Simulation summary

When layered LiMoO₂ (space group R3̄m) is calculated with LDA, the unit cell volume (hexagonal axes, Z = 3) is 103.2 Å³ and the volume per atom is 8.603 Å³.
When CsO₃Cl (space group R3m) is calculated with MS2, the unit cell volume (hexagonal axes, 15 atoms) is 302.1 Å³.
We ran r²SCAN+rVV10 on K₂TiBr₄Cl₂ (space group C2/m) and found that its unit cell volume (18 atoms) is 511.6 Å³.
When C5H5BrIN (space group P21/m) is calculated with rVV10, the unit cell volume (26 atoms) is 373.3 Å³ and the volume per atom is 14.36 Å³.
We ran MACE-MPA-0 (machine-learned potential) on VAlO₃ (space group Pnma) (remark: doubtful: it relaxed to a cell whose proportions differ from the given one's by over 8%) and found that its unit cell volume is 183.3 Å³, its number of formula units Z is 4 and its volume per atom is 9.167 Å³.
When cesium strontium bromide (space group Pnma) is calculated with LDA, the unit cell volume is 693.6 Å³, the number of formula units Z is 4 and the volume per atom is 34.68 Å³.
We ran PET-MAD-S 1.6 (machine-learned potential) on Ti₃AlSi₂ (space group P6₃/mmc) and found that its unit cell volume is 204.0 Å³ and its number of formula units Z is 2.
When Mg₆IrRh₂Cu₃ (space group C2/m) is calculated with HSE, the unit cell volume (24 atoms) is 359.7 Å³ and the volume per atom is 14.99 Å³.
We ran r²SCAN+rVV10 on ScTiP (space group P4/nmm) and found that its unit cell volume (Z = 2) is 99.06 Å³.
When MgSc₃S (space group Cmmm) is calculated with MACE-MPA-0 (machine-learned potential), the unit cell volume is 453.9 Å³ and the number of atoms in the cell is 20.
We ran r²SCAN on Ti₂Co₁₂P₇ (space group P6̄) and found that its unit cell volume is 232.3 Å³ and its number of formula units Z is 1.
We ran MACE-MPA-0 (machine-learned potential) on Al₅NAs₂Sb₂ (space group R3m) and found that its unit cell volume (hexagonal axes) is 691.1 Å³, its number of atoms in the cell is 30 and its volume per atom is 23.04 Å³.
When RbLiRhF₆ (space group P312) is calculated with SevenNet-0 (machine-learned potential), the unit cell volume is 151.6 Å³ and the number of formula units Z is 1.
When Zn₅S₂Se₂Te (space group R3m) is calculated with GGA-PBEsol, the unit cell volume (hexagonal axes) is 663.3 Å³ and the number of formula units Z is 3.
We ran LDA on Cr₂SSe (space group P4mm) and found that its unit cell volume is 66.84 Å³ and its number of atoms in the cell is 4.
We ran HISS+SOC on Sr2Cu2BiSb (space group P-4m2) and found that its unit cell volume is 320.8 Å³ and its number of atoms in the cell is 12.
When CdMn₃V₄O₁₂ (space group C2/m) is calculated with PBE+U, the unit cell volume is 428.8 Å³, the number of atoms in the cell is 40 and the volume per atom is 10.72 Å³.
We ran r²SCAN on In2AsSe (space group P4/mmm) and found that its unit cell volume (4 atoms) is 94.92 Å³.
We ran PET-MAD-S 1.6 (machine-learned potential) on Sc₂TiN₂ (space group R3̄m) and found that its unit cell volume (hexagonal axes) is 196.5 Å³, its number of atoms in the cell is 15 and its volume per atom is 13.10 Å³.
When Heusler Co₂MnGa is calculated with HSE (remark: doubtful), the unit cell volume (Z = 4) is 216.4 Å³.
When TiIn (space group P6̄m2) is calculated with PET-OMat-S (machine-learned potential), the unit cell volume (2 atoms) is 40.31 Å³ and the volume per atom is 20.15 Å³.
When manganese telluride (space group I4̄m2) is calculated with LDA+U, the unit cell volume is 123.1 Å³ and the number of formula units Z is 2.
We ran r²SCAN+D3(BJ) on Cd₄Zn₃S₅Te₂ (space group R3m) and found that its unit cell volume (hexagonal axes) is 1044 Å³ and its number of atoms in the cell is 42.
When brannerite-type cadmium metavanadate (space group C2/m) is calculated with r²SCAN+rVV10, the unit cell volume (Z = 2) is 210.6 Å³.
We ran r²SCAN on Zn₂SiSe₄ (space group I4̄) and found that its unit cell volume is 325.8 Å³ and its number of formula units Z is 2.
We ran SevenNet-l3i5 (machine-learned potential) on MnNi₅ (space group Cmmm) and found that its unit cell volume is 131.7 Å³ and its number of atoms in the cell is 12.
We ran r²SCAN on barium selenate (space group I4₁/a) and found that its unit cell volume (Z = 4) is 381.4 Å³.
When TiNbMo₂O₆ (space group R3) is calculated with GGA-PBEsol (remark: doubtful), the unit cell volume (hexagonal axes, Z = 3) is 318.7 Å³.
We ran r²SCAN on Th₅Mn₂Fe₄Si₆ (space group I4mm) and found that its unit cell volume is 637.8 Å³, its number of atoms in the cell is 34 and its volume per atom is 18.76 Å³.
We ran MACE-MPA-0 (machine-learned potential) on SnGe (space group P6₃mc) and found that its unit cell volume is 114.6 Å³ and its number of atoms in the cell is 4.
When Tl3PbZrSe4I (space group P41) is calculated with r²SCAN+rVV10, the unit cell volume is 1230 Å³, the number of atoms in the cell is 40 and the volume per atom is 30.74 Å³.
When SrMg2Sb2 (space group P-3m1) is calculated with PET-OMat-S (machine-learned potential), the unit cell volume is 154.1 Å³ and the number of atoms in the cell is 5.